DFT results

r2SCAN gives Zn2Ge3O8 (P-3) a volume of the unit cell of 377.9 Å³ and a number of formula units Z of 3.
SevenNet-0 (machine-learned potential) predicts that SrYbMg4Bi4 (C2/m) has a volume of the unit cell (Z = 2) of 636.4 Å³.
PBEsol gives Sc6As2SeS (Pm) a volume of the unit cell of 203.5 Å³, a number of formula units Z of 1 and a volume per atom of 20.35 Å³.
r2SCAN+rVV10 gives CdAl2Se4 (Fd-3m) a volume of the unit cell of 1268 Å³ and a number of atoms in the cell of 56.
PBEsol gives Nb6CoRh (Pm-3) a volume of the unit cell of 130.0 Å³, a number of formula units Z of 1 and a volume per atom of 16.25 Å³.
r2SCAN gives ZnAl3O5 (P2_1/m) a volume of the unit cell (Z = 2) of 196.7 Å³.
MEAM (force field) gives NiFe (C2/c) a volume of the unit cell of 184.2 Å³ and a number of atoms in the cell of 16.
r2SCAN+D3(BJ) gives PtSSe (Pm) a volume of the unit cell of 239.3 Å³ and a number of atoms in the cell of 12.
MS0 gives rhombohedral Sb (R-3m) a volume of the unit cell (hexagonal axes) of 178.8 Å³ and a number of atoms in the cell of 6.
LDA gives HfSnO4 (P4/mmm) a volume of the unit cell (6 atoms) of 64.22 Å³.
PBE gives ScGaN2 (R-3m) a volume of the unit cell (hexagonal axes) of 256.0 Å³ and a number of formula units Z of 6.
r2SCAN predicts that LaRhGa (Amm2) has a volume of the unit cell (6 atoms) of 135.4 Å³.
PBE+U predicts that BaFe2V2O9 (Cmc21) has a volume of the unit cell (56 atoms) of 846.7 Å³.
optB86b-vdW gives mercury(II) bromide iodide (Cmc2_1) a volume of the unit cell of 429.2 Å³ and a number of formula units Z of 4.
LAK predicts that AgAlSiTe4 (I-4) has a volume of the unit cell (Z = 2) of 463.0 Å³ and a volume per atom of 33.07 Å³.
r2SCAN+rVV10 gives NiAs-type NbS (P63/mmc) a volume of the unit cell (Z = 2) of 61.93 Å³ and a volume per atom of 15.48 Å³.
r2SCAN predicts that ZnSn2 (Fm-3m) has a volume of the unit cell of 298.9 Å³ and a number of formula units Z of 4.
PBEsol predicts that BaCuSnGe2 (I4mm) has a volume of the unit cell of 224.4 Å³ and a number of formula units Z of 2.
PBEsol gives YScCuAg (P4mm) a volume of the unit cell of 78.55 Å³ and a number of formula units Z of 1.
HSE06 predicts that MgZnGeSiAs4 (I-4) has a volume of the unit cell of 369.3 Å³, a number of atoms in the cell of 16 and a volume per atom of 23.08 Å³.
HSE06 gives BeGa2Te3Se (P1) a volume of the unit cell (Z = 1) of 190.3 Å³.
HSE06+D3 gives Li2Zn2Se3 (R-3m) a volume of the unit cell (hexagonal axes) of 412.6 Å³ and a number of formula units Z of 3.
PET-MAD-S 1.6 (machine-learned potential) gives Pb2ZrGeO6 (Amm2) a volume of the unit cell of 273.6 Å³, a number of atoms in the cell of 20 and a volume per atom of 13.68 Å³.
r2SCAN+rVV10 predicts that C12H24Cl2CuN4O18Sr2 (P-1) has a volume of the unit cell (Z = 1) of 634.4 Å³.
LDA gives Si2GeGa (Cm) a volume of the unit cell of 148.1 Å³, a number of atoms in the cell of 8 and a volume per atom of 18.51 Å³.
PBEsol predicts that Be2SeS (P-4m2) has a volume of the unit cell of 62.04 Å³, a number of formula units Z of 1 and a volume per atom of 15.51 Å³.
PBEsol predicts that Ca2Rh3Zn (R-3m) has a volume of the unit cell (hexagonal axes, 18 atoms) of 311.7 Å³.
r2SCAN+D4 predicts that cadmium telluride (I4_1md) has a volume of the unit cell of 225.4 Å³ and a number of formula units Z of 4.
sX-LDA gives AuInSTe (Cc) a volume of the unit cell (Z = 4) of 447.2 Å³ and a volume per atom of 27.95 Å³.
r2SCAN predicts that Mo5CuAl4 (P4/mmm) has a volume of the unit cell of 148.7 Å³ and a number of atoms in the cell of 10.
r2SCANh predicts that Ti2GaN (P63/mmc) has a volume of the unit cell of 102.2 Å³ and a number of atoms in the cell of 8.
r2SCAN gives D022 TiAl3 (I4/mmm) a volume of the unit cell of 125.0 Å³ and a number of atoms in the cell of 8.